Calculated properties

According to PBE+D3, USi3 [Pm-3m] has a unit-cell volume (Z = 1) of 62.68 Å³. According to RPBE, Sr2HfSnO6 [P4/mmm] has a unit cell volume (Z = 1) of 144.4 Å³. According to SCAN, Ir2NiCu [I4/mmm] has a unit-cell volume (8 atoms) of 98.14 Å³ and a volume per atom of 12.27 Å³. At the vdW-DF-cx level, Hg3SeTe2 [P3m1, No. 156] shows a unit cell volume of 200.1 Å³ and a number of formula units Z of 1. According to mBEEF, Al2CaTe4 [P-42m, No. 111] has a conventional cell volume of 263.5 Å³ and a number of formula units Z of 1. At the DFT-PBE level, cubic perovskite ZrPbO3 shows a unit cell volume (5 atoms) of 73.35 Å³ and a volume per atom of 14.67 Å³. According to DFT-PBE, NiO2 [Pnnm] has a volume of the unit cell (6 atoms) of 53.40 Å³ and a volume per atom of 8.900 Å³. At the rigid-ion Morse (force field) level, Zn5MnO6 [Cm, No. 8] (remark: not the ground state) shows a unit cell volume (Z = 2) of 287.1 Å³ and a volume per atom of 11.96 Å³. At the DFT-PBEsol level, In8P3NAs4 [R3m, No. 160] shows a cell volume V (hexagonal axes, 48 atoms) of 1214 Å³. At the PET-OMat-S (machine-learned potential) level, Cu2Ba3P4 [C2/m, No. 12] shows a cell volume of 426.3 Å³, a number of formula units Z of 2 and a volume per atom of 23.68 Å³. According to MACE-MPA-0 (machine-learned potential), In4ZnCdO8 [R3m, No. 160] has a unit cell volume (hexagonal axes) of 580.9 Å³ and a number of formula units Z of 3. According to DFT-PBE, Co5HfPr [P63/mmc, No. 194] has a cell volume of 415.8 Å³, a number of atoms in the cell of 28 and a volume per atom of 14.85 Å³. At the DFT-r2SCAN level, NdSrH5 [I41md, No. 109] shows a unit cell volume (28 atoms) of 348.6 Å³. At the GFN1-xTB (tight binding) level, TiSi3C4 [P-4m2] shows a unit-cell volume (8 atoms) of 90.54 Å³. At the SCAN+rVV10 level, BAlNP [Pmc21] shows a unit cell volume (Z = 2) of 85.27 Å³ and a volume per atom of 10.66 Å³. At the DFT-PBE level, Cd2GaY2As [Amm2, No. 38] shows a unit cell volume of 274.6 Å³, a number of formula units Z of 2 and a volume per atom of 22.89 Å³.